Simulation summary

compound, symmetry, method, result
La4AsN3, Pm-3m, MACE-MPA-0 (machine-learned potential), cell volume (8 atoms) 172.3 Å³
rhombohedral LiICl2, R-3m, PET-OMat-S+D3(BJ) (machine-learned potential), "cell volume (hexagonal axes, Z = 3) 374.5 Å³"
orthorhombic Zn3Cd2In2S8, F222, DFT (LDA), cell volume (60 atoms) 1316 Å³
δ-hafnium mononitride, -, AM05, cell volume (8 atoms) 91.52 Å³; volume per atom 11.44 Å³
monoclinic CdMg4ZnTe6, Cm, SevenNet-l3i5+D3(BJ) (machine-learned potential), cell volume 781.5 Å³; number of atoms in the cell 24
tetragonal AlZr3Ti2, P4/mmm, DFT-HSE06, cell volume 120.3 Å³; number of formula units Z 1
monoclinic RuFeO2F2, C2/c, PBE+U, cell volume (Z = 4) 346.3 Å³
rhombohedral Y5Mg, R32, DFT-r2SCAN, cell volume (hexagonal axes) 576.7 Å³; number of atoms in the cell 18